Task: estimate the r2SCAN+U result for monoclinic Cr5RbO8 [#12].
Answer: energy above hull 11 meV/atom and density 4.96 g/cm³

Q: What does r2SCAN meta-GGA give for monoclinic PuPa2Li3Se6 [#12]?
A: The energy above hull is 26 meV/atom, the cohesive energy is 4.59 eV/atom, the density is 7.00 g/cm³ and the formation energy with spin-orbit coupling is -1.583 eV/atom.

Q: What does r2SCAN meta-GGA give for Pm5Sm3N8 [R-3m] (remark: 4f levels left out)?
A: The energy above hull is 1 meV/atom and the density is 8.13 g/cm³.

Q: What does r2SCAN+U give for triclinic V2FeAgO7 [#2]?
A: The energy above hull is 0.0 meV/atom and the density is 4.42 g/cm³.